- Ba2IrN6 (Fm-3m): r2SCAN meta-GGA (remark: doubtful) mean distance from the N site to its first shell of neighbours 1.936 Å
- YbHg3 (P63/mmc): r2SCAN meta-GGA states at the Fermi level per eV per atom of its element (Yb 5d) 0.75, states at the Fermi level per eV per atom of its element (Yb 4f) 0.52, states at the Fermi level per eV per atom of its element (Hg 5d) 0.013
- PbB2Se2S2 (C2): DFT (PBEsol) static permittivity 27.2
- BaCuV2O7 (Pnma): r2SCAN meta-GGA mean electron mass 9.10 m_e
- Ti4AgC3 (P63/mmc), dilute P impurity: r2SCAN meta-GGA heat of solution of P -1.27 eV, heat of solution of P at saturation 1.77 eV, change of volume by one atom of P -3.3 Å³
- Ba2Cu2ThS5 (C2/m), electrons: HSE06 + spin-orbit coupling highest power factor over relaxation time (300 K) 3.5 ×10¹⁰ W/(m K² s), highest power factor over relaxation time (600 K) 9.4 ×10¹⁰ W/(m K² s), highest power factor over relaxation time (900 K) 15 ×10¹⁰ W/(m K² s)
- SrMg6Zn3 (P21/m): r2SCAN meta-GGA field gradient Vzz (Sr) 3.17 ×10²¹ V/m², field gradient's asymmetry (Sr) 0.93, quadrupole coupling size (Sr) 23.4 MHz, highest NQR line (Sr) 3.61 MHz
- RbPTeO5 (P-1): r2SCAN meta-GGA energy above hull 0.0 meV/atom, cohesive energy 4.52 eV/atom, density 3.99 g/cm³, formation energy with spin-orbit coupling -1.935 eV/atom
- Co2Pb5 (R-3m): DFT (PBEsol) bulk modulus 70 GPa
- LaCrO4(OH) (P21/c): r2SCAN meta-GGA electron mass (at 2° from a) 2.4 m_e, electron mass (along b) 3.5 m_e, electron mass (at 2° from the normal to the ab plane) 11 m_e
- C12H8AgN5O3 (C2): DFT-LDA (remark: doubtful) mean electron mass 2.58 m_e
- YGaS3 (Ama2): r²SCAN+rVV10 volume 25.3 Å³/atom
- Si2N2O, Fe migration by the interstitial mechanism, orthorhombic, charge 0, unpaired electrons: 2: CCSD(T) embedded in RPA+ (remark: this method missed its lab check) migration barrier (along [0 0 1]) 0.47 eV
- SbP5O14 (Pnma), Cl_{O}, Wyckoff position 8d at (0.01, 0.63, 0.16): HSE06 hybrid DFT transition level above valence band (+1/-1) 3.35 eV, transition level below conduction band (+1/-1) 2.98 eV
- ScGe2TaO8 (I-4m2): SevenNet-0+D3(BJ) (machine-learned potential) energy of formation -2.42 eV/atom
- Tl2HgNpCl6 (R3): r²SCAN+rVV10 energy of formation -1.54 eV/atom
- Hf2NiGe (P21/m): r2SCAN meta-GGA energy of formation -0.66 eV/atom
- Pd5PtGe8 (P2/m): DFT (PBEsol) density 9.024 g/cm³, mean distance to the nearest neighbour 2.535 Å, lattice constant a 6.821 Å, lattice constant b 3.925 Å, lattice constant c 9.270 Å, β of the conventional cell 104.1 °
- Pb2Ge3 (R3m): HSE06 hybrid DFT energy of formation 0.24 eV/atom
- Ba2ScZn3Sn4 (P-4m2): r2SCAN meta-GGA quadrupole coupling size (Sc) 6.19 MHz, highest NQR line (Sc) 1.33 MHz
- TlScS2 (P63/mmc): r²SCAN + spin-orbit coupling (remark: The undoped crystal's own electrons and holes change the coefficient by 10 μV/K or more up to 10¹⁸ per cm³ at 900 K, and the second set's often at heavier doping and lower temperature too. Those values hang on the gap, and on giving electrons and holes the same relaxation time. r2SCAN usually makes a gap too narrow. HSE06 gives these bands a gap of 1.27 eV) undoped conductivity over relaxation time (600 K) 0.00060 ×10¹⁸ per Ω m s, undoped conductivity over relaxation time (900 K) 0.026 ×10¹⁸ per Ω m s
- Mg2Ni5P3 (Cmc21): r2SCAN meta-GGA mean Bader basin volume (Mg) 5.2 Å³, mean Bader basin volume (Ni) 12.7 Å³, mean Bader basin volume (P) 17.1 Å³
- Hg0.625Mg0.375Se0.875Te0.125/CdS0.0625Se0.9375 on GaSb(001): HSE06 + spin-orbit coupling electron barrier from the first layer into the second 0.297 eV, hole barrier from the first layer into the second 0.309 eV, theoretical first layer's gap 0.807 eV, theoretical second layer's gap 1.412 eV
- monoclinic tungsten dioxide (P21/c): r²SCAN+U largest atomic moment 0.64 μB, magnetisation 0.00 T, lead of parallel spins over the best other order -169 meV per magnetic atom